DFT results

With r2SCAN meta-GGA, we obtain for the AlBO4Sr(010) surface (#56) (outermost layer O, subsurface Sr, O and B) an outward shift δz of outer O atoms with respect to mid-slab of -0.09 Å.
Calculations on Li4O4Tc (#2) with r2SCAN meta-GGA yield a conduction-band density-of-states effective mass of 15 mₑ, a conduction-band effective DOS at 300 K of 1.5e+21 cm^-3, a splitting between the lowest CB and the next like-spin CB of 0.01 eV, an effective mass of holes of 49 mₑ, a density of states effective mass of holes of 17 mₑ and an effective density of states in the valence band at 300 K of 1.8e+21 cm^-3.
Calculations on N on O's site in BiB3O6 (Pca21) (site 4a at 0.02 0.87 0.73) with r²SCAN with HSE06 band edges yield an unpaired-spin count for q = +1 of 0.00, an unpaired-spin count for q = 0 of 1 and an unpaired-spin count for q = -1 of 0.00.
With r2SCAN meta-GGA, we obtain for BaF5ISn2 (#51) a Vzz at the Ba nucleus of -8.47 ×10²¹ V/m², an EFG asymmetry parameter η at the Ba site of 0.37, a magnitude of e²qQ/h at the Ba site of 48.3 MHz, a max. NQR freq. (Ba) of 24.7 MHz, a Vzz at the Sn nucleus of -18.0 ×10²¹ V/m² and an EFG asymmetry parameter η at the Sn site of 0.02.
Calculations on KTaF6 (Fm-3m) with HSE06+BSE yield a binding energy Eb of the lowest-energy direct exciton of 4.842 eV, a lowest dipole-allowed exciton energy of 4.566 eV and a n_BSE(589 nm) of 1.398.
With DFT-LDA, we obtain for the (010) surface of Hg3SSe2 (Cc) (19.3 Å film) (remark: doubtful: it includes the strain energy of another functional's geometry) an E_surf of 0.3 J/m².
Calculations on monoclinic NbTe2 with r²SCAN+rVV10 yield a first-neighbor distance r(Nb–Te) of 2.67 Å.
Calculations on AgInMg2Se4 (#121) (under 3 GPa pressure) with r2SCAN meta-GGA yield a unit-cell edge length a of 5.984 Å, a length of lattice vector c of 11.50 Å, a crystal density of 4.735 g cm⁻³, a ⟨dNN⟩ of 2.543 Å, a distance from indium to the closest atom in its first coordination shell of 2.564 Å and a longest In bond length in the first coordination shell of 2.564 Å.
With r2SCAN meta-GGA, we obtain for Al4CuNi3 (#123) a shear modulus μ of 79.4 GPa, a Young's modulus of elasticity of 205 GPa, a Poisson coefficient of 0.29, a crystal density of 6.01 g cm⁻³, a bulk modulus B of 166 GPa and a universal anisotropy of 2.0.
With r2SCAN meta-GGA, we obtain for TiNi6Sn (P4/mmm) a lightness (L*) of 83, a color coordinate a* of 1, a CIELAB b* of 3 and a C*ab of 3.
Calculations on BaPb2Te3 (#71) with r²SCAN+rVV10 yield a volume of 37 Å³ per atom.
Calculations on AlCu3Pd12 (#123) with r2SCAN meta-GGA yield a heat of formation of -0.2 eV atom⁻¹.
Calculations on LiN4Ti3 (#221) (spin-orbit: if heavy) with r2SCAN meta-GGA yield a lowest principal value of ρe-ph at 300 K from r2SCAN with any correction for spin-orbit interaction of 23.76 μΩ·cm, a ratio of worst-direction to best-direction resistivity in r2SCAN, after any SOC correction of 1.00, a r2SCAN Ziman electron-phonon resistivity at 77 K, SOC-corrected where applicable of 1.33 μΩ·cm, a temperature coefficient of the phonon-limited resistivity at 300 K (r2SCAN, with any spin-orbit correction) of 0.491 % per K, a Drude relaxation time at 300 K of 9.0 fs and a Drude plasma frequency calculated with r2SCAN of 4.79 eV.
With HSE06 hybrid DFT, we obtain for CrSeS (P-3m1) a calculated Eg of 0.6 eV.
With r2SCAN meta-GGA, we obtain for Sc3AgN (Imma) a real part of the dielectric function at 633 nm of 6.3 and an Im(ε) at 633 nm of 12.
With GGA-PBEsol, we obtain for N5Ta2Ti3 (#187) a calculated Eg of 0.0 eV.